Computed values

Q: What does r²SCAN give for Ca₃MgSi₂O₈ (tricalcium magnesium disilicate) (C2/c)?
A: The principal component of the electric field gradient at the magnesium site is -0.75 ×10²¹ V/m², the η_Q(Mg) is 0.71, the size of the Mg NMR quadrupolar coupling C_Q is 3.62 MHz, the maximum magnesium nuclear quadrupole resonance (NQR) frequency is 1.00 MHz, the principal component of the electric field gradient at the silicon site is -2.30 ×10²¹ V/m² and the η_Q(Si) is 0.64.

Task: estimate the r2SCAN with spin–orbit coupling result for GeO2 (P6322).
Answer: magnitude of the valence-band spin splitting 12 meV and conduction-band spin splitting 0.00 meV

Q: What does LDA give for BiSe₄Ta (C2/m) (remark: doubtful: it includes the strain energy of another functional's geometry)?
A: The heat of formation is -0.49 eV/atom.

Task: estimate the r²SCAN result for As₂Ba₃O₁₆P₄ (C2/c).
Answer: heat of formation -2.57 eV/atom

Task: estimate the r2SCAN+U shifted to the HSE06 gap result for FeLi₂O₆W (P1).
Answer: theoretical optical absorption onset relative to E_g 0.15 eV, direct absorption onset at α = 10 μm⁻¹ 1.84 eV, linear absorption coefficient (direct transitions, 589 nm) 14 per μm and photovoltaic efficiency limit of a 0.5 μm film from direct optical transitions 27.8 %

Q: What does r2SCAN+U give for Ba4Sn3MoO12 (I4/mmm)?
A: The mean atomic volume is 14.0 Å3/atom.

Task: estimate the HSE06 result for KNa2BiCl6 (R3).
Answer: theoretical band gap 5.09 eV

Q: What does PBEsol give for Ca₂MgS₃ (Immm)?
A: The bulk modulus B_0 is 66 GPa.

Task: estimate the r²SCAN result for the AgAs₂Tb(100) surface (Pnma) (outermost layer half a plane of As, subsurface Tb).
Answer: γ_surf 1.00 J m⁻²

Q: What does r²SCAN give for La3Pt2Ga3 (Cmcm)?
A: The average Bader volume per La atom is 23.4 Å^3, the average Bader volume per Pt atom is 28.2 Å^3 and the average Bader volume per Ga atom is 22.9 Å^3.

Experimentally, BeO (P63mc) at ambient pressure has a thermal conductivity of 250 W/(m K) (substrate) and a thermal conductivity of 260 W/(m K) (ceramic, 293 K). Experimentally, BeO (bromellite, P63mc) at ambient pressure has a thermal conductivity of 370 W/(m K) (in the basal plane).
Task: estimate the PBEsol result for beta-beryllium monoxide (at a pressure of 2.5 GPa).
Answer: lowest zone-centre optic mode frequency (negative when imaginary) 177.1 cm-1, directionally averaged lattice thermal conductivity κ_L at 300 K 231.3 W/mK, lattice thermal conductivity perpendicular to the c axis at 300 K 185.0 W/mK, c-axis κ_lat at 300 K 324.1 W/mK and orientation-averaged phonon thermal conductivity at 300 K for isotopically pure material 233.6 W/mK

Q: What does PBEsol give for a neutral Te vacancy (site 1 of 7) in Zn8SeTe7 (P3m1) (48-atom cell, from the pure elements)?
A: The formation energy E_f is 3.12 eV.

Q: What does a learned potential give for a-Si₀.₈₂Ta₀.₁₂Y₀.₀₆O₁.₃₅₃N₀.₄₅₁?
A: The mass density is 3.329 g/cm³, the atomic density is 72.023 atoms/nm³ and the mean cationic coordination number is 4.228.

Task: estimate the r²SCAN result for CaF₄Mg (P4/nbm).
Answer: pressure derivative of the band gap 76.0 meV/GPa, theoretical volume deformation potential of the band gap a_V -6.25 eV, theoretical change in the smallest direct energy gap per unit volumetric strain -6.29 eV and B 82.2 GPa

Task: estimate the r²SCAN result for Zr4Ti3Co2 (C2/m).
Answer: CIELAB lightness L* 80, a* value 1, b* coordinate in CIELAB colour space 2 and chroma C* 3

Task: estimate the r²SCAN result for Lu₅OSi₃ (I4/mcm).
Answer: principal component of the electric field gradient at the oxygen site 0.08 ×10²¹ V/m², η_Q(O) 0.00, size of the O NMR quadrupolar coupling C_Q 0.049 MHz and maximum oxygen nuclear quadrupole resonance (NQR) frequency 0.015 MHz